Crystal & Symmetry & Theory & Result & observed \\
\hline
Ca2Al2O5 & Ima2 & r2SCAN meta-GGA & heat of formation -3.31 eV per atom & Ca2Al2O5 (phase not stated): formation enthalpy = -704 kcal/mol (298 K) \\
zeolite Li-ABW (LiAlSiO4·H2O) & - & r2SCAN shifted to the HSE06 gap & n∞ 1.51; ε∞ 2.27; refractive index at 589 nm 1.52; long-wavelength refractive-index anisotropy 0.022; Δn at 589 nm 0.022; Abbe number 80 & - \\